formula  symmetry  system  method  remark  result  expt.
orthorhombic Sr3WN4  Pmn2_1, #31  holes  r2SCAN + SOC  -  highest power factor over relaxation time (with a coefficient of at least 100 microvolt per K, 300 K) 7.0 ×10¹⁰ W/(m K² s)  -
GaB2As2Sb  P3m1  -  PET-MAD-S 1.6 (machine-learned potential)  -  bulk modulus 96 GPa  -
Ba4CuAu3  Pmm2  -  DFT (r2SCAN)  -  electrons per atom (filled shells, Ba 5p) 6.0; band centre from the Fermi level (filled shells, Ba 5p) -14.33 eV; electrons per atom (filled shells, Cu 3d) 9.9; band centre from the Fermi level (filled shells, Cu 3d) -2.71 eV; electrons per atom (filled shells, Au 5d) 9.8; band centre from the Fermi level (filled shells, Au 5d) -4.68 eV  -
rock-salt SrTe  -  -  AFQMC on cohesion (with the RPA's size correction)  -  cohesive energy by AFQMC 4.04 eV per atom; share of the cohesive energy that comes from correlation 28 %  cohesive energy = 165 kcal/mol
K9BiP4S16  P21212  -  r2SCAN shifted to the HSE06 gap + SOC  -  computed onset above band gap 0.00 eV; onset of direct absorption at 10 per μm 3.23 eV; direct absorption at 589 nm 0.00 per μm; efficiency of an ideal solar cell 0.5 μm thick by direct absorption 15.0 %  -
rhombohedral Ba3Au4  R-3, #148  -  DFT (r2SCAN)  -  computed band gap with spin-orbit coupling 0.00 eV  -
tetragonal Ca3Ag2Zn  P4/mmm, #123  -  DFT (r2SCAN)  metallic, and in good metals electrons carry most of the heat  electronic thermal conductivity by Wiedemann Franz at 300 K 43 W/(m K); bulk over shear modulus 2.35; longitudinal sound speed 3.70 km/s; transverse sound speed 1.93 km/s; mean sound speed 2.16 km/s; Debye temperature 220 K; minimum lattice thermal conductivity 0.49 W/(m K)  -
orthorhombic Ca2UH8  Immm, #71  -  DFT (r2SCAN)  -  energy above hull 0.0 meV/atom; cohesive energy 3.12 eV/atom; density 4.93 g/cm³; formation energy with spin-orbit coupling -0.550 eV/atom  -
monoclinic Sc5Se7  C2/m, #12  -  DFT (r2SCAN)  -  nearest neighbours (Sc–Se) 2.64 Å  -
orthorhombic Sc3GeSe2  Immm, #71  -  optB88-vdW  -  lowest optical phonon at the zone centre (negative if imaginary) 101.2 cm⁻¹  -
rhombohedral MoTeO6  R-3, #148  -  DFT (r2SCAN)  without LO-TO splitting  top optical phonon 935 cm⁻¹  -
monoclinic AgMnF5  C2/c, #15  -  r2SCAN+U  -  resistivity times mean free path along worst axis 148 ×10⁻¹⁶ Ω m²; spin polarisation of current 100 %  -
fluorite-type ThO2  -  Th diffusion via vacancies, net charge -4  DFT (r2SCAN)  not checked against measurements  migration barrier (one hop, over the shortest distance, 3.96 Å) 5.39 eV  -
eta-Hf3N2  R-3m, #166  -  DFT (r2SCAN)  -  shear modulus 151 GPa; Young's modulus 370 GPa; Poisson ratio 0.22; density 13.5 g/cm³; hydrostatic bulk modulus 223 GPa; universal anisotropy index 0.14  -
Sr3Ni2Ir7  R-3m  -  DFT (r2SCAN)  -  volume 18 Å³ per atom  -
tetragonal Li2GaBO4  I-4, #82  -  r2SCAN + SOC  -  valence spin splitting 3 meV; conduction spin splitting 0.00 meV  -